Computed values

At the r²SCAN level, Zr4CN (space group Imma) (remark: the magnetic order is undecided) shows a net moment per formula unit of 0.44 μB.
According to HSE06, GeCr₂SiS₆ (space group R3) (remark: not the ground state) has a net moment per formula unit of 6.0 μB.
According to r²SCAN, LuBeF₅ (space group P4/n) has a net moment per formula unit of 0.00 μB.
According to r²SCAN, LuRh₂ Laves phase has a net moment per formula unit of 0.00 μB.
According to WC, GdNi₅ (space group P6/mmm) has a net moment per formula unit of 8.21 μB.
At the r2SCAN+U level, LiCr₂F₆ (space group P1) shows a net moment per formula unit of 7.00 μB.
At the r2SCAN+rVV10 level, CoBiSb2 (space group Immm) shows a net moment per formula unit of 0.00 μB.
According to r²SCAN, Bi₂Ge₆O₁₅ (space group P6₃/m) has a net moment per formula unit of 0.00 μB.
At the r2SCAN+rVV10 level, Ba₂Se₂S (space group I4₁md) shows a net moment per formula unit of 0.00 μB.
At the PBEsol level, Ca₁₆Sn₁₅SiO₄₈ (space group P1̄) shows a net moment per formula unit of 0.00 μB.
At the r²SCAN level, Rh3InSnSb (space group P-6m2) shows a net moment per formula unit of 0.00 μB.
At the r²SCAN level, LiAuC₂ (space group P6̄m2) shows a net moment per formula unit of 0.00 μB.
According to PBEsol, MgMnF₄ (space group Cmmm) has a net moment per formula unit of 5.00 μB.
According to r²SCAN, NaLaNbMoO₆ (space group P2₁) has a net moment per formula unit of 0.00 μB.
At the r²SCAN level, Cu₂FeSiS₄ (space group I4̄2m) (remark: not the ground state) shows a net moment per formula unit of 4.0 μB.
According to r²SCAN, Li₃Pt₂Cu₃Au₄ (space group P4/mmm) has a net moment per formula unit of 0.00 μB.
At the r2SCAN+rVV10 level, beta-manganese pyrovanadate shows a net moment per formula unit of 10.00 μB.
According to MS-PBEl, RbCrS₂ (space group R3m) (remark: another spin order may be lower) has a net moment per formula unit of 3.0 μB.
At the r²SCAN level, Ga₂TiO₅ (space group Cmcm) shows a net moment per formula unit of 0.00 μB.
At the r²SCAN level, Fe15GaGe4 (space group R-3m) shows a net moment per formula unit of 36.27 μB.
At the HSE06 level, Sr₂BeS₃ (space group Pnma) shows a net moment per formula unit of 0.00 μB.
According to r²SCAN, Cs₃Na₂HgF₉ (space group P3̄m1) has a net moment per formula unit of 2.00 μB.
According to r²SCAN, W5Al3 (space group P-4m2) has a net moment per formula unit of 0.00 μB.
According to LDA, LaNdH6 (space group R-3m) (remark: another spin order may be lower) has a net moment per formula unit of 3.14 μB.